Calculated properties

cubic intermetallic HfFe4Au in No. 216 / MACE-MPA-0 (machine-learned potential) / unit cell volume: 333.7 Å³ / number of formula units Z: 4 / volume per atom: 13.91 Å³
rhombohedral Hf2CN in No. 166 / GGA-PBEsol / unit cell volume (hexagonal axes, 12 atoms): 142.1 Å³ / volume per atom: 11.84 Å³
rhombohedral intermetallic Hf2ZnAl3 in No. 166 / r²SCAN / unit cell volume (hexagonal axes, Z = 3): 302.0 Å³ / volume per atom: 16.78 Å³
orthorhombic calcium iron rhodium carbide (Ca2FeRh4C4) in No. 69 / GGA-PBE / unit cell volume (44 atoms): 559.7 Å³
trigonal Mg4GaB4N in No. 164 / r²SCAN / unit cell volume: 117.6 Å³ / number of atoms in the cell: 10
tetragonal LiCu4PBi2 in No. 123 / WC / unit cell volume: 164.8 Å³ / number of formula units Z: 1 / volume per atom: 20.61 Å³
rhombohedral beryllium lead phosphide (BePbP2) in No. 160 / r²SCAN / unit cell volume (hexagonal axes): 254.5 Å³ / number of formula units Z: 3 / volume per atom: 21.21 Å³
Bi3Ga5O12 in Ia-3d / r²SCAN / unit cell volume (Z = 8): 1970 Å³
tetragonal SiSeS in No. 127 / GGA-PBEsol / unit cell volume: 220.8 Å³ / number of formula units Z: 4
cubic calcium strontium tin oxide (CaSrSn2O6) in No. 225 / GGA-PBE / unit cell volume (40 atoms): 542.8 Å³
orthorhombic magnesium tin oxide (Mg2SnO4) in No. 55 / r²SCAN / unit cell volume (Z = 2): 155.1 Å³ / volume per atom: 11.08 Å³
monoclinic Mg3AlBN4 in No. 10 / r²SCAN / unit cell volume (18 atoms): 211.3 Å³